DFT results

r2SCAN shifted to the HSE06 gap gives KAg2BiF8 (P-1, #2) a RI at 589 nm (vibration direction 35° from a) of 1.65, an index of refraction at 50° to the b-axis for a wavelength of 589 nm of 1.91 and a refractive index n for 589 nm light polarised at 40° to the c axis of 1.93. r2SCAN+rVV10 predicts that a TaS2(0001)/NiSb2(110) junction, coincidence cell 2 has a work of separation of 0.904 J/m^2, a minimum distance across the interface d_min of 2.31 Å and a Φ(TaS2) − Φ(NiSb2) of 1.35 eV. r2SCAN+U gives SrMnO2(SO4) (P-1, #2) (remark: the magnetic order is undecided) a magnetization M of 0.17 μB per atom. DFT-HSE06 gives InTiSn2Cl8 (P-1, #2) a calculated min. direct gap of 2.66 eV and a calculated electronic band gap Eg with SOC included of 2.59 eV. DFT-r2SCAN predicts that AuAl (P213, #198) has a cell volume per atom of 16.5 Å³/atom. r2SCAN+rVV10 predicts that MnScInTe3 (Pnma) has a magnetization M of 0.00 μB per atom. r2SCAN+rVV10 with HSE06 band edges predicts that 1L-InOBr/1L-arsenene has a CBO (InOBr relative to arsenene) of -0.701 eV. r2SCAN and r2SCAN+rVV10 predicts that K2Se2 (P-62m, #189) (remark: signs depend on the cell's orientation) has a clamped-ion electro-optic coefficient r11 of 0.04 pm/V.